{"compound": "triclinic NiCoV₄O₁₂", "space_group": "P1", "method": "r2SCAN+U", "elastic shear modulus [GPa]": 34.2, "modulus of elasticity in tension [GPa]": 87.8, "ν": 0.28, "volumetric mass density [g/cm³]": 3.58, "bulk modulus B [GPa]": 66.8, "universal elastic anisotropy (AU)": 0.32}
{"compound": "tetragonal YPd₂Al₂", "space_group": "P4/nmm", "method": "DFT-r2SCAN", "elastic shear modulus [GPa]": 21.8, "modulus of elasticity in tension [GPa]": 61.6, "ν": 0.41, "volumetric mass density [g/cm³]": 6.43, "bulk modulus B [GPa]": 114, "universal elastic anisotropy (AU)": 2.3}
{"compound": "tetragonal YNi₂P₂", "space_group": "I4/mmm", "method": "DFT-r2SCAN", "elastic shear modulus [GPa]": 91.7, "modulus of elasticity in tension [GPa]": 230, "ν": 0.25, "volumetric mass density [g/cm³]": 6.40, "bulk modulus B [GPa]": 156, "universal elastic anisotropy (AU)": 0.32}
{"compound": "trigonal Ca₃Al₃NbSi₂O₁₄", "space_group": "P321", "method": "DFT-r2SCAN", "elastic shear modulus [GPa]": 50.5, "modulus of elasticity in tension [GPa]": 132, "ν": 0.31, "volumetric mass density [g/cm³]": 3.49, "bulk modulus B [GPa]": 111, "universal elastic anisotropy (AU)": 0.17}
{"compound": "orthorhombic La₃CuAg", "space_group": "Cmcm", "method": "DFT-r2SCAN", "elastic shear modulus [GPa]": 19.3, "modulus of elasticity in tension [GPa]": 50.0, "ν": 0.30, "volumetric mass density [g/cm³]": 6.81, "bulk modulus B [GPa]": 40.8, "universal elastic anisotropy (AU)": 0.10}
{"compound": "tetragonal CoPt₆Zn", "space_group": "P4/mmm", "method": "DFT-r2SCAN", "elastic shear modulus [GPa]": 82.3, "modulus of elasticity in tension [GPa]": 222, "ν": 0.35, "volumetric mass density [g/cm³]": 18.4, "bulk modulus B [GPa]": 241, "universal elastic anisotropy (AU)": 0.32}
{"compound": "cubic Sr₂Ru₂O₇", "space_group": "Fd3̄m", "method": "DFT-r2SCAN", "elastic shear modulus [GPa]": 87, "modulus of elasticity in tension [GPa]": 221}
{"compound": "tetragonal Ti₂RuB₂", "space_group": "P4/mbm", "method": "DFT-r2SCAN", "elastic shear modulus [GPa]": 199, "modulus of elasticity in tension [GPa]": 473, "ν": 0.19, "volumetric mass density [g/cm³]": 6.67, "bulk modulus B [GPa]": 252, "universal elastic anisotropy (AU)": 0.07}
{"compound": "orthorhombic V₅GaC₂", "space_group": "Immm", "method": "DFT-r2SCAN", "elastic shear modulus [GPa]": 114, "modulus of elasticity in tension [GPa]": 294, "ν": 0.29, "volumetric mass density [g/cm³]": 6.39, "bulk modulus B [GPa]": 230, "universal elastic anisotropy (AU)": 0.29}
{"compound": "triclinic Sr₄TiN₄", "space_group": "P1̄", "method": "DFT-r2SCAN", "elastic shear modulus [GPa]": 35, "modulus of elasticity in tension [GPa]": 91}
{"compound": "tetragonal Li₂PdAu", "space_group": "P4/mmm", "method": "DFT-r2SCAN", "elastic shear modulus [GPa]": 30, "modulus of elasticity in tension [GPa]": 80}
{"compound": "Cu3PSe2S2", "space_group": "C2", "method": "DFT-r2SCAN", "elastic shear modulus [GPa]": 33, "modulus of elasticity in tension [GPa]": 88}